DFT results

According to r²SCAN+U, sidorenkite (Na3MnCO7P) has a compression modulus of 66 GPa.
According to r²SCAN, monoclinic Sr2Na3SbO6 [C2/m, monoclinic] has a compression modulus of 67 GPa.
According to r²SCAN+U, Sr2CoHfO6 [P4/mmm] has a compression modulus of 165 GPa.
According to r²SCAN+rVV10, triclinic CaSb2F12 [P-1, triclinic] has a compression modulus of 20 GPa.
At the r²SCAN level, rhombohedral ZrScN2 [R-3m, rhombohedral] shows a compression modulus of 237 GPa.
At the r²SCAN level, monoclinic ZnMnSb [P21/m, monoclinic] shows a compression modulus of 58 GPa.
At the r²SCAN level, tetragonal Rh2RuYB [P4/mmm, tetragonal] shows a compression modulus of 201 GPa.
According to r²SCAN+U, CeGaO3 [Pnma] has a compression modulus of 182 GPa.
At the MACE-MPA-0 (machine-learned potential) level, tetragonal Al3CuCo3Ir [P4mm, tetragonal] shows a compression modulus of 187 GPa.
At the r²SCAN level, InAlO3 [R-3] shows a compression modulus of 210 GPa.
According to r²SCAN+rVV10, triclinic C6H7N2NaO6 [P-1, triclinic] has a compression modulus of 24 GPa.
At the GGA-PBEsol level, cubic Mo2MgSe4 [Fd-3m, cubic] (remark: not the ground state) shows a compression modulus of 62 GPa.
According to r²SCAN+rVV10, monoclinic Mg5In4Ga2O24P4 [C2/m, monoclinic] has a compression modulus of 145 GPa.
At the r²SCAN level, monoclinic Y2GeO5 [C2/c, monoclinic] shows a compression modulus of 84 GPa.
According to r²SCAN, orthorhombic In3Pd2Ba [Cmcm, orthorhombic] has a compression modulus of 66 GPa.
At the r²SCAN level, hexagonal In6Ni5Y7Ge3 [P-6, hexagonal] shows a compression modulus of 88 GPa.